Simulation summary

We ran HSE on Ga$_3$LiSb$_2$Se$_2$ (space group P-4m2) and found that its calculated smallest direct band-gap energy E$_g$,dir is 0.71 eV.
We ran vdW-DF3-opt2 on TaSeS (space group P6$_3$mc) and found that its formation energy is -1.0 eV per atom.
We ran r2SCAN+rVV10, from the optical spectrum on Pt$_2$CaNaP$_2$ (space group P-6m2) and found that its intraband plasma frequency is 6.01 eV.
We ran r²SCAN on Zr$_3$Y$_4$O$_{12}$ (space group R3) and found that its calculated smallest direct band-gap energy E$_g$,dir is 4.76 eV.
When GaInScN$_3$ (space group P3m1) is calculated with B3LYP, the calculated smallest direct gap is 3.373 eV.
We ran LDA on MoNb$_2$Ti$_2$C$_5$ (space group R-3m) and found that its calculated E$_{gap}$ is 0.0 eV.
We ran r2SCAN+U on FeMn$_2$SiO$_5$ (space group P-1) and found that its largest atom-resolved magnetic moment is 4.18 μ_B, its J$_s$ is 0.00 T and its min(E$_{non}$-FM) − E$_{FM}$ is -54 meV per magnetic atom.
When ThBaSe$_3$ (space group Pnma) is calculated with r²SCAN, the V/N is 31 Å³ per atom.